First-principles data

compound & symmetry & functional & remark & result \\
\hline
tetragonal Ga$_2$SnBi$_2$ & #139 & r2SCAN+rVV10 & - & total spin moment 0.00 μB/formula unit \\
tetragonal PrBi$_2$O$_4$I & #123 & PBE+U & other calculations of this phase find no net moment & total spin moment per formula unit 2.00 μB \\
MnThO3 & Pnma & r2SCAN+U & - & total spin moment per formula unit 0.00 μB \\
orthorhombic Na$_2$CrO$_2$ & #71 & TPSS & another spin order may be lower & total spin moment 3.41 μB/formula unit \\
tetragonal CaMnSi & #129 & DFT (PBE) & other calculations of this phase find no net moment & total magnetic moment 1.98 μB/formula unit \\
trigonal WVS3Se & P3m1, trigonal & PBEsol+SOC & another spin order may be lower & net moment 0.81 μB/formula unit \\
rhombohedral FeIr$_3$O$_6$ & #146 & r2SCAN+U & - & magnetic moment per formula unit 0.00 μB \\
orthorhombic Ni2Fe2CeSi & Cmmm, orthorhombic & r2SCAN meta-GGA & - & magnetic moment 0.00 μB/formula unit \\
LiCa2Os3 & R-3m & r2SCAN meta-GGA & - & net magnetic moment 0.00 μB per formula unit \\
Co11CuO16 & P2/m & r2SCAN meta-GGA & other calculations of this phase find no net moment & magnetic moment per formula unit 1.99 μB \\
hexagonal FePd$_3$ & #194 & r2SCAN meta-GGA & - & magnetic moment 4.29 μB/formula unit \\
monoclinic Mg$_3$Ga$_2$SnO$_8$ & #10 & HSE06 hybrid DFT & - & net moment 0.00 μB per formula unit \\